{"compound": "Ta2VN3", "space_group": "P-6", "method": "MACE-MPA-0 (machine-learned potential)", "conventional cell volume [Å³]": 62.91, "number of formula units Z": 1}
{"compound": "trigonal Zr₃Pd₃Ga₂Te", "space_group": "#156", "method": "DFT (r2SCAN)", "conventional cell volume (9 atoms) [Å³]": 183.2, "volume per atom [Å³]": 20.35}
{"compound": "Ba5In4Te4S7", "space_group": "Imm2", "method": "r2SCAN+rVV10", "conventional cell volume [Å³]": 1264, "number of atoms in the cell": 40, "volume per atom [Å³]": 31.60}
{"compound": "tetragonal GaIn₂SbAs₂", "space_group": "#119", "method": "PET-MAD-S 1.6+D3(BJ) (machine-learned potential)", "conventional cell volume (Z = 2) [Å³]": 336.3, "volume per atom [Å³]": 28.03}
{"compound": "cubic BiTe", "space_group": "#225", "method": "MACE-MPA-0 (machine-learned potential)", "conventional cell volume (8 atoms) [Å³]": 275.1}
{"compound": "rhombohedral Nb₃Ta₂Mo₂", "space_group": "#166", "method": "SG4", "conventional cell volume (hexagonal axes) [Å³]": 353.6, "number of formula units Z": 3}
{"compound": "Sc5Ge3", "space_group": "P63/mcm", "method": "r2SCAN+rVV10", "conventional cell volume [Å³]": 319.0, "number of atoms in the cell": 16, "volume per atom [Å³]": 19.94}
{"compound": "orthorhombic AuSb₂", "space_group": "#63", "method": "r2SCAN+rVV10", "conventional cell volume (12 atoms) [Å³]": 295.7}